DFT results

## MgMnGe2O6 [P21/c]
HSE06 hybrid DFT results
calculated bandgap: 2.79 eV

## Si with an a-Hf0.8Al0.2O1.9 overlayer
r2SCAN with hybrid band edges, after melting in r2SCAN results
remark: this method failed its lab check
conduction band offset (barrier for electrons): 1.958 eV
valence band offset (barrier for holes): 3.315 eV

## SbO2 [R3m], (11-20) surface
r2SCAN meta-GGA results
specific surface energy: 0.59 J m⁻²

## Ir4Cu5Pd [P2/m]
r2SCAN meta-GGA results
density ρ: 15.07 g/cc
avg. NN distance r_NN: 2.594 Å
length of lattice vector a: 4.626 Å
unit cell dimension b: 2.686 Å
length of lattice vector c: 10.69 Å
angle β between the conventional lattice vectors a and c: 98.02 degrees

## magnesium vanadium aluminum carbide (MgV4AlC2) [P-6m2, #187], (11-20)-oriented surface, 5.8 Å thick film
r2SCAN meta-GGA results
avg. NN distance r_NN: 2.156 Å
vertical distance between the film's topmost and bottommost nuclei: 4.608 Å
shortest interatomic distance: 1.890 Å

## copper tin arsenide (CuSn2As3) [Cc, #9]
r2SCAN+rVV10 results
compression modulus: 66 GPa

## Rb2Nd(NO3)5·4H2O [Cc, #9]
r2SCAN shifted to the HSE06 gap results
remark: 4f levels left out
threshold energy for direct absorption of 1 per micrometer: 5.83 eV
calculated optical absorption onset relative to E_g: 0.19 eV
threshold energy for direct absorption of 10 per micrometer: 6.51 eV
α_direct at λ = 589 nm: 0.00 per μm
ideal solar cell efficiency η (thickness L = 0.5 μm, direct absorption): 0.0 %

## tantalum rhodium silicide (TaRhSi) [Pnma, #62]
HSE06 + SOC results
intrinsic σ/τ at 300 K: 60 ×10¹⁸ per Ω m s
intrinsic σ/τ at 600 K: 62 ×10¹⁸ per Ω m s
intrinsic σ/τ at 900 K: 64 ×10¹⁸ per Ω m s

## intermetallic Ca2Pd2GaAl [Ibam, #72]
r2SCAN meta-GGA results
⟨q_Bader⟩(Ca): 1.36 e
⟨q_Bader⟩(Pd): -2.15 e
⟨q_Bader⟩(Ga): 0.10 e
⟨q_Bader⟩(Al): 1.48 e

## YNi2 (110) on As2Te3 (001)
r2SCAN+rVV10 results
shortest interatomic distance across the interface: 2.22 Å
interface dipole potential step ΔV: -0.52 eV

## SrP [P-62m]
r2SCAN+rVV10 and r2SCAN results
frequency of the most intense Raman mode: 371 cm⁻¹
percent of the area under the Raman spectrum due to the strongest band: 27
Raman efficiency dS/dΩ of the most intense line: 530 ×10⁻⁹ per cm per sr
Raman efficiency (total): 2000 ×10⁻⁹ per cm per sr
directionally averaged high-frequency permittivity: 6.67

## CdBe4S2Se3 [Imm2], +1.5% uniaxial strain along [010]
PET-OMat-S (machine-learned potential) results
average volume per atom: 18.3 Å³ per atom

## Ba2Ge2Te5 [Pna21], Br on Te's site, site 4a at 0.08 0.7 0.55
DD-RSH-CAM results
remark: further charges may be stable
(+1/-1) charge transition level above the VBM: 1.23 eV
(+1/-1) charge transition level below the CBM: 0.26 eV

## intermetallic YPdZn [P-62m, #189]
r2SCAN meta-GGA results
lightness in the CIE L*a*b* color space: 77
a* (CIELAB colour): 3
CIELAB b*: 4
CIELAB chroma: 5

## silver copper chromium telluride (Ag2Cu2CrTe4) [C2/m, #12]
HSE06 hybrid DFT results
remark: doubtful: it includes the strain energy of another functional's geometry
formation energy per atom: -0.17 eV per atom

## zinc phosphide (ZnP3) [Pmmn, #59]
r2SCAN meta-GGA results
density of states at the Fermi energy: 0.073 per eV per atom